Simulation summary

## KLiSO4 (space group F-43m)
DFT-r2SCAN results
unit-cell volume (28 atoms): 442.1 Å³

## KLiTiO3 (space group Cmcm)
DFT-HSE06 results
unit-cell volume: 302.2 Å³
number of atoms in the cell: 24

## orthorhombic GeNi9Sr2 (space group Cmmm, No. 65)
DFT-r2SCAN results
unit-cell volume (24 atoms): 344.4 Å³

## rhombohedral AuInN2 (space group R-3m, No. 166)
vdW-DF-cx results
unit-cell volume (hexagonal axes, Z = 3): 150.8 Å³

## hexagonal Bi3CuTi5 (space group P63/mcm, No. 193)
r2SCAN+rVV10 results
unit-cell volume: 332.3 Å³
number of formula units Z: 2
volume per atom: 18.46 Å³

## In3PAsSb (space group P3m1)
DFT-PBE results
unit-cell volume: 182.8 Å³
number of formula units Z: 1
volume per atom: 30.46 Å³

## hexagonal CoHf3Sb2Zr3 (space group P-62m, No. 189)
DFT-PBEsol results
unit-cell volume: 182.3 Å³
number of atoms in the cell: 9

## LuScNb2Si2 (space group Ima2)
SevenNet-0 (machine-learned potential) results
remark: doubtful: it relaxed to a cell whose proportions differ from the given one's by over 8%
unit-cell volume (Z = 8): 920.5 Å³

## orthorhombic CuLa2Si (space group Pmmm, No. 47)
r2SCAN+SOC results
unit-cell volume (Z = 1): 99.89 Å³

## hexagonal CuNi (space group P-6m2, No. 187)
DFT-PBEsol results
unit-cell volume: 21.72 Å³
number of atoms in the cell: 2

## Ruddlesden–Popper O10Sr4Ti3
PET-OMAD-S (machine-learned potential) results
unit-cell volume (34 atoms): 422.8 Å³

## Ag2CdSnS2Se2 (space group P1)
DFT-r2SCAN results
unit-cell volume (24 atoms): 630.0 Å³

## tetragonal BBe2N4P (space group I-4, No. 82)
r2SCANh results
unit-cell volume (Z = 2): 114.7 Å³

## orthorhombic Ga7MgZn2 (space group Cmmm, No. 65)
DFT-r2SCAN results
unit-cell volume (20 atoms): 376.2 Å³
volume per atom: 18.81 Å³

## hexagonal SeZr (space group P-62m, No. 189)
DFT-PBEsol results
unit-cell volume (Z = 3): 132.1 Å³
volume per atom: 22.01 Å³

## tetragonal Ag2As3O12YZn2 (space group I41/acd, No. 142)
DFT-r2SCAN results
unit-cell volume (Z = 8): 1926 Å³

## B2 ZrCo (space group Pm-3m)
DFT-r2SCAN results
unit-cell volume: 33.06 Å³
number of formula units Z: 1

## tetragonal CuNiV2 (space group I4/mmm, No. 139)
DFT-r2SCAN results
unit-cell volume: 96.64 Å³
number of atoms in the cell: 8

## Ba4InO2 (space group Ima2)
r2SCAN+rVV10 results
unit-cell volume: 876.1 Å³
number of formula units Z: 4
volume per atom: 31.29 Å³

## Sr2Ag7 (space group Cmcm)
DFT-r2SCAN results
unit-cell volume (36 atoms): 787.3 Å³

## orthorhombic I2O6Pd (space group Pbca, No. 61)
optB88-vdW results
unit-cell volume (Z = 4): 530.6 Å³

## wurtzite InP (space group P63mc, No. 186)
DFT-PBE results
unit-cell volume (4 atoms): 105.7 Å³

## tetragonal CdHfN2 (space group I41/amd, No. 141)
WC results
unit-cell volume (16 atoms): 200.9 Å³

## tetragonal AuCa3Sn2 (space group P4/mmm, No. 123)
SevenNet-l3i5 (machine-learned potential) results
unit-cell volume (6 atoms): 161.5 Å³